We ran GW (G₀W₀@PBEsol) on In4SiS4 (Cc) (+1% uniaxial strain along [010]) and found that its calculated electronic band gap is 0.88 eV.
When Ga₂SeS (P2/m, no. 10) is calculated with CAM-B3LYP, the calculated electronic band gap is 4.70 eV.
We ran LDA on the tin carbide Sn₃C (Imm2, no. 44) and found that its calculated electronic band gap is 0.00 eV.
When C₁₂H₁₀Na₂O₆P₂ (C2/c, no. 15) is calculated with HSE06, the calculated electronic band gap is 4.01 eV.